compound & symmetry & functional & formation energy [eV/atom] \\
\hline
strontium aluminum telluride (SrAl$_2$Te$_4$) & I422 & rev-vdW-DF2 & -0.9 \\
Mg$_3$Sc$_4$Ru intermetallic & P4/mmm & SevenNet-l3i5 (machine-learned potential) & -0.2 \\
lithium gold telluride (LiAuTe) & F$\bar{4}$3m & r²SCAN+rVV10 & -0.6 \\
cesium magnesium lead selenide (Cs$_2$MgPbSe$_4$) & I$\bar{4}$2m & r²SCAN+rVV10 & -1.1 \\
RbGeTaS$_5$ & P$\bar{1}$ & r²SCAN+rVV10 & -1.0 \\
Nb$_3$Mn$_3$Ge$_2$Si & P$\bar{6}$2m & DFT (r2SCAN) & -0.5 \\
strontium zinc nitride (Sr$_2$ZnN$_2$) & I4/mmm & DFT (r2SCAN) & -0.7 \\
barium manganese niobium sulfide (Ba$_2$MnNbS$_6$) & R$\bar{3}$m & DFT (r2SCAN) & -1.6 \\
TiNi$_6$Ga intermetallic & P4/mmm & DFT (PBEsol) & -0.4 \\
BaSrCu2Sb2 & Imm2 & hybrid DFT (HSE06) & -0.9 \\
ordered K$_{0.75}$Na$_{0.25}$Si & P2$_1$/c & DFT (r2SCAN) & -0.1 \\
rubidium potassium nickel fluoride (Rb$_2$KNiF$_6$) & I4/mmm & r²SCAN+U & -2.6 \\